First-principles data

At the r2SCAN level, Sc2Pd4In3 (P-3m1) shows a K0 of 117 GPa. According to PET-MAD-S 1.6 (machine-learned potential), In3GaAl4As8 (Pm) has a K0 of 62 GPa. According to r²SCAN+rVV10, AgIn3As2Te2 (P-4m2) has a K0 of 52 GPa. At the r²SCAN+U level, the calcium scandium molybdenum oxide CaSc2MoO6 (P1) shows a K0 of 166 GPa. According to MACE-MPA-0 (machine-learned potential), Mn6Zn2CN (Fm-3m) has a K0 of 135 GPa. At the r²SCAN+rVV10 level, InAlN2 (Cm) shows a K0 of 176 GPa. According to r2SCAN, the iron niobium silicide Fe2NbSi (Fm-3m) has a K0 of 197 GPa. According to r2SCAN, SrSc4Ag5 intermetallic (P4/mmm) has a K0 of 72 GPa.